| compound | symmetry | case | functional | remark | result |
|---|---|---|---|---|---|
| Ca2Si3O8 | C2/m, monoclinic | - | the Bethe-Salpeter equation for an X-ray absorption spectrum (on r2SCAN's bands) | at one of O's 3 sites | cross-section at the first peak of the O K edge by the Bethe-Salpeter equation 1.89 Mb |
| Y12Fe6In | Im-3, cubic | - | r²SCAN | - | magnetisation 0.22 T; spin polarisation at Fermi level -12 % |
| trigonal V6C5 | - | - | GGA-PBEsol | - | superconducting gap 0.024 meV; London penetration depth 100 nm; coherence length 1200 nm; Sommerfeld coefficient with phonon enhancement 18 mJ/(K² mol of formula units); states of both spins at Fermi level 0.53 per eV per atom; plasma energy 2.2 eV |
| Cu2MnCl5 | Cm | - | HSE | - | computed band gap 0.00 eV |
| Yb2AsI | R-3m, rhombohedral | - | HSE | - | computed least direct gap 1.21 eV; computed band gap with spin-orbit coupling 0.57 eV; computed least direct gap with spin-orbit coupling 0.72 eV |
| YRhCuSi2 | I-4m2, tetragonal | - | r²SCAN | - | computed band gap 0.00 eV |
| Ca4BiSbI2 | P2/m, monoclinic | - | r2SCAN+rVV10 | - | mean Bader charge (Ca) 1.44 e; mean Bader charge (Bi) -1.96 e; mean Bader charge (Sb) -2.01 e; mean Bader charge (I) -0.89 e |
| Pd4Zn3In | R-3m, rhombohedral | - | r²SCAN | - | interband ε2 (0.5 eV) 53; interband ε2 (0.75 eV) 18; interband ε2 (1 eV) 9.3; interband ε2 (1.25 eV) 6.2; interband ε2 (1.5 eV) 4.6; interband ε2 (2 eV) 5.3 |
| Ca6Se3Te2S | C2/m, monoclinic | - | r²SCAN | - | hole mass (harmonic mean over directions) 0.431 m_e; highest zone-centre vibration of the computed cell 250.8 cm⁻¹; energy of mixing from Ca2SeTe and Ca2SeS in the R-3m structure 19.18 meV/atom |
| Pr2GeBr2 | P-3m1 | - | r2SCAN+rVV10 | - | electron density of states mass 0.96 m_e; effective density of conduction states at 300 K 2.4e+19 per cm³; distance to the next conduction band 2.39 eV; hole mass 1.2 m_e; hole density of states mass 2.5 m_e; effective density of valence states at 300 K 1e+20 per cm³ |
| TiNb3 | Fm-3m, cubic | - | r²SCAN | - | states at the Fermi level 1.44 per eV per atom |
| MgAl2O4 spinel | - | - | r²SCAN | - | vibrational free energy (50 K) 88 meV/atom; vibrational free energy (100 K) 88 meV/atom; vibrational free energy (200 K) 84 meV/atom; vibrational free energy (298 K) 76 meV/atom; vibrational free energy (600 K) 17 meV/atom; vibrational free energy (1000 K) -113 meV/atom |
| NaInNpBr6 | P-31c | - | r2SCAN+U | - | mean Bader charge (Na) 0.88 e; mean Bader charge (In) 0.81 e; mean Bader charge (Np) 2.17 e; mean Bader charge (Br) -0.64 e |
| BaAg2Ga | P6_3/mmc, hexagonal | - | r²SCAN | - | absorption of a small sphere in water (400 to 700 nm) 37 μm²/μm³; absorption of a small sphere in water (700 to 1350 nm) 5.3 μm²/μm³ |
| Cs2KPuCl6 | P2_1/c, monoclinic | - | r2SCAN+U | - | mean Bader basin volume (Cs) 41.1 Å³; mean Bader basin volume (K) 20.9 Å³; mean Bader basin volume (Pu) 20.3 Å³; mean Bader basin volume (Cl) 38.1 Å³ |
| BaPdSb | P-6m2 | - | r2SCAN+rVV10 | - | states at Fermi level with spin-orbit coupling 0.59 per eV per atom |
| NiPdSe4 | P2/m, monoclinic | - | r2SCAN+rVV10 | - | unscreened plasma energy of free electrons 4.27 eV; least unscreened plasma energy over polarisations 4.05 eV; lowest plasmon 21.00 eV; plasmonic quality −ε1/ε2 at 633 nm 0.28; sunlight absorbed by an opaque piece 35 %; daylight through a 10 nm film 19 % |
| BaTcF6 | R-3 | - | r²SCAN | - | electrons per atom (filled shells, Ba 5p) 6.0; band centre from the valence band top (filled shells, Ba 5p) -10.78 eV; electrons per atom (filled shells, Tc 4d) 4.5; band centre from the valence band top (filled shells, Tc 4d) -3.24 eV; electrons per atom (filled shells, F 2p) 5.6; band centre from the valence band top (filled shells, F 2p) -4.01 eV |
| Sr2CuPd3P4 | P-4m2, tetragonal | (001) biaxial strain, ε = -1.5% | PBEsol+DMFT | - | computed band gap 0.00 eV |
| Hg2PoTe | Pbam | - | r2SCAN+rVV10 | - | shear modulus 8 GPa; Young's modulus 21 GPa |
| Bi2SeS2 | Pnma, orthorhombic | - | r2SCAN+rVV10 | - | free path beyond which half of the heat is carried at 300 K by the Boltzmann equation in r2SCAN 16.7 nm; mean lattice thermal conductivity with one isotope of each element at 300 K by the Boltzmann equation in r2SCAN 1.22 W/(m K); share of the heat-carrying phonons' scattering that is by four-phonon collisions at 300 K by the Boltzmann equation in r2SCAN 10.0 %; lattice thermal conductivity in its best direction at 300 K by the Boltzmann equation in r2SCAN 2.02 W/(m K) |
| V(CO3)2(10-4) slab | P2_1/c, monoclinic | outermost layer O, subsurface O and O | r2SCAN+U | - | filled surface states above valence top 0.40 eV; tensile surface stress averaged over directions -0.5 N/m |
| Tl3Th2PuTe6 | C2/m | - | r2SCAN+rVV10 | - | sizes of spin moments (with spin-orbit coupling, Th) 0.22 μB; sizes of spin moments (with spin-orbit coupling, Pu) 5.16 μB; net spin moment (with spin-orbit coupling) 6.80 μB per formula unit |
| LaAg3Ga | Cm, monoclinic | - | r²SCAN | - | reflectance (450 nm) 45 %; reflectance (550 nm) 57 %; reflectance (633 nm) 64 %; reflectance (650 nm) 64 % |